- CuAu-I ordered InGaAs2 (P-4m2): PET-OMat-S (machine-learned potential) unit cell volume 106.8 Å³, number of formula units Z 1
- LaPbAlNbO6 (F-43m, no. 216): MACE-MPA-0 (machine-learned potential) unit cell volume 497.5 Å³, number of formula units Z 4
- BiSb3Se2Te4 (R3m, no. 160): PBE+D3(BJ) unit cell volume (hexagonal axes, 30 atoms) 903.7 Å³
- AlIn3Se4 (Cm): r2SCAN+D3(BJ) unit cell volume 452.9 Å³, number of formula units Z 2
- GdIn7Se20 (P1, no. 1): r2SCAN+rVV10 unit cell volume (Z = 1) 797.4 Å³, volume per atom 28.48 Å³
- SrSiF (R-3m, no. 166): DFT-r2SCAN unit cell volume (hexagonal axes) 361.3 Å³, number of formula units Z 6, volume per atom 20.07 Å³
- AuZn (Fd-3m): DFT-PBE unit cell volume 264.3 Å³, number of atoms in the cell 16, volume per atom 16.52 Å³
- Fe2Sn (P-3m1, no. 164): DFT (LDA) unit cell volume 41.13 Å³, number of atoms in the cell 3, volume per atom 13.71 Å³
- MnSn4 (Fmmm, no. 69): DFT-r2SCAN unit cell volume 507.0 Å³, number of atoms in the cell 20, volume per atom 25.35 Å³
- Ta7Se2S (P4/nmm, no. 129): r2SCAN+rVV10 unit cell volume (Z = 2) 364.4 Å³
- TaAs2 (P-1, no. 2): DFT-r2SCAN unit cell volume 108.5 Å³, number of atoms in the cell 6
- Sc6Ag5Zn (Immm, no. 71): DFT-r2SCAN unit cell volume 472.8 Å³, number of atoms in the cell 24, volume per atom 19.70 Å³
- ordered PuBr1.5Cl0.5 (C2/m, no. 12): r2SCAN+rVV10 unit cell volume 761.5 Å³, number of atoms in the cell 24, volume per atom 31.73 Å³
- Sc5GeTe4 (I4/m, no. 87): DFT-r2SCAN unit cell volume (Z = 2) 494.8 Å³
- Ba5Ga2Al3Pb (P-6m2, no. 187): DFT-r2SCAN unit cell volume (Z = 1) 349.9 Å³, volume per atom 31.81 Å³
- InGaSbAs (R3m): DFT-r2SCAN unit cell volume (hexagonal axes) 347.1 Å³, number of formula units Z 3
- GaAlSeS (P3m1, no. 156): HSE06+D3 unit cell volume 94.53 Å³, number of formula units Z 1, volume per atom 23.63 Å³
- YSc2In3 (P4/mmm, no. 123): DFT-r2SCAN unit cell volume (Z = 1) 141.9 Å³, volume per atom 23.65 Å³
- C2H2N6O4 (P21/c): rVV10 unit cell volume (Z = 4) 606.1 Å³
- SrYIn4 (I-4m2, no. 119): OFR2 unit cell volume 344.6 Å³, number of atoms in the cell 12
- Mn3CuAl4 (P4/mmm, no. 123): DFT-r2SCAN unit cell volume 108.8 Å³, number of formula units Z 1
- V3Rh5 (Amm2, no. 38): DFT-r2SCAN unit cell volume 216.3 Å³, number of atoms in the cell 16
- Y5AgTe4 (I4/m, no. 87): r2SCAN+rVV10 unit cell volume 570.0 Å³, number of formula units Z 2
- ordered Sn0.5Si0.5O2 (Cmmm, no. 65): DFT (LDA) unit cell volume (12 atoms) 116.3 Å³